DFT results

| crystal | symmetry | theory | remark | result |
|---|---|---|---|---|
| PbFe12O19 | P63/mmc, no. 194 | LDA | - | magnetic moment 1.59 μB per formula unit |
| AgCr3O9 | C2221, no. 20 | r²SCAN+U | - | M_tot per f.u. 1.00 Bohr magnetons |
| Li2Lu3Si3 | Cmcm, no. 63 | r²SCAN | - | magnetic moment per formula unit 0.95 μB |
| Nb4FeGe3 | I4/mcm | r²SCAN | - | total spin moment per formula unit 2.78 μB |
| NiV2O6 | C2/m, no. 12 | LDA | other calculations of this phase find no net moment | magnetic moment 2.02 μB per formula unit |
| ZrTa2MoS8 | Pmm2 | SCAN+rVV10 | doubtful: a missing or small moment may come from starting with too little spin, or none | magnetic moment 0.00 μB per formula unit |
| NaLiAgSn | F-43m | r²SCAN | - | net moment 0.00 μB/formula unit |
| FeCrO3 | Pnma, no. 62 | r²SCAN+rVV10 | - | magnetic moment 0.00 μB/formula unit |
| cubic perovskite SrRuO3 | - | HSE06+D3(BJ)-ATM | doubtful | total magnetic moment 2.01 μB per formula unit |
| LuHfN2Br | R-3m, no. 166 | r²SCAN+rVV10 | - | total spin moment 0.00 μB per formula unit |
| BiCoO3 | R3, no. 146 | r²SCAN | - | total spin moment per formula unit 2.0 μB |
| AuScO2 | P63/mmc, no. 194 | r²SCAN | - | total magnetic moment 0.00 μB per formula unit |